DFT results

C7H5N [C2/c]; r2SCAN+rVV10; ⟨q_Bader⟩(C) 0.10 e; ⟨q_Bader⟩(N) -1.30 e
ScZr3Sn2 [P-4m2]; r2SCAN meta-GGA; ⟨q_Bader⟩(Sc) 1.21 e; ⟨q_Bader⟩(Zr) 0.90 e; ⟨q_Bader⟩(Sn) -1.95 e
C4H7ClN2Na2O4S [Imma]; r2SCAN+rVV10; ⟨q_Bader⟩(Cl) -0.82 e
Ag5 Au1 [Cmmm]; r2SCAN meta-GGA; ⟨q_Bader⟩(Ag) 0.07 e; ⟨q_Bader⟩(Au) -0.37 e
Sb1 Se4 Sr6 [Cmcm]; r2SCAN+rVV10; ⟨q_Bader⟩(Sr) 1.42 e; ⟨q_Bader⟩(Sb) -2.07 e; ⟨q_Bader⟩(Se) -1.53 e
Ca4 Pd1 Pt1 [C2/c]; r2SCAN meta-GGA; ⟨q_Bader⟩(Ca) 1.22 e; ⟨q_Bader⟩(Pd) -2.05 e; ⟨q_Bader⟩(Pt) -2.83 e
CaIr4P3 [P4/mmm]; r2SCAN meta-GGA; ⟨q_Bader⟩(Ca) 1.40 e; ⟨q_Bader⟩(Ir) -0.35 e; ⟨q_Bader⟩(P) 0.00 e
Mo3 Si4 Tm2 [P21/c]; r2SCAN meta-GGA; ⟨q_Bader⟩(Tm) 1.49 e; ⟨q_Bader⟩(Mo) 0.18 e; ⟨q_Bader⟩(Si) -0.88 e
Cr2 K3 Te6 V1 [C2/m]; r2SCAN+rVV10; ⟨q_Bader⟩(K) 0.77 e; ⟨q_Bader⟩(Cr) 1.05 e; ⟨q_Bader⟩(V) 1.22 e; ⟨q_Bader⟩(Te) -0.94 e
Ge4 Mn4 Ti3 [Immm]; r2SCAN meta-GGA; ⟨q_Bader⟩(Ti) 1.31 e; ⟨q_Bader⟩(Mn) 0.20 e; ⟨q_Bader⟩(Ge) -1.18 e
Ag6 In1 Sr12 [Im-3]; r2SCAN meta-GGA; ⟨q_Bader⟩(Sr) 1.11 e; ⟨q_Bader⟩(Ag) -1.57 e; ⟨q_Bader⟩(In) -2.86 e
Ba2 Cr1 F6 [P21/c]; r2SCAN+U; ⟨q_Bader⟩(Ba) 1.73 e; ⟨q_Bader⟩(Cr) 1.55 e; ⟨q_Bader⟩(F) -0.83 e
Ba3 O9 Ru2 Sr1 [P-3m1]; r2SCAN meta-GGA; ⟨q_Bader⟩(Ba) 1.60 e; ⟨q_Bader⟩(Sr) 1.57 e; ⟨q_Bader⟩(Ru) 2.09 e; ⟨q_Bader⟩(O) -1.17 e
C8H12Ag2FeN4O2S2 [P21/c]; r2SCAN+rVV10; ⟨q_Bader⟩(S) 1.21 e
Eu2 P3 Zn2 [C2/m]; r2SCAN meta-GGA; ⟨q_Bader⟩(Eu) 1.38 e; ⟨q_Bader⟩(Zn) 0.54 e; ⟨q_Bader⟩(P) -1.28 e
ScZrZn17 [R3m]; r2SCAN meta-GGA; ⟨q_Bader⟩(Sc) 1.53 e; ⟨q_Bader⟩(Zr) 1.45 e; ⟨q_Bader⟩(Zn) -0.17 e